Simulation summary

Crystal & Space group & Functional & Powder d [pm/V] & Largest d with pump and harmonic polarised alike [pm/V] & Miller ratio [pm/V] \\
\hline
rhombohedral indium(II) selenide & - & r2SCAN & 27.2 & 38.6 & 0.113 \\
epsilon-gallium monotelluride & - & r2SCAN & 37.6 & 54.5 & 0.087 \\
Cu$_{3}$TaTeS$_{3}$ & R3m, #160 & r2SCAN & 11.6 & 13.2 & 0.069 \\